Simulation summary

Within PBEsol, TiIrAgAl6 in P4mm is found to have a cell volume V of 163.2 Å³ and a number of formula units Z of 1.
CaNi2P2 in I4/mmm was studied in PBE, where its cell volume equals 143.9 Å³ and its number of formula units Z equals 2.
intermetallic Nb₃Mo₂Co in P4/mmm was studied in r²SCAN, where its volume of the conventional unit cell equals 95.29 Å³, its number of formula units Z equals 1 and its volume per atom equals 15.88 Å³.
Within r²SCAN, intermetallic PtAg₃ in P4/mmm is found to have a unit cell volume (4 atoms) of 66.52 Å³.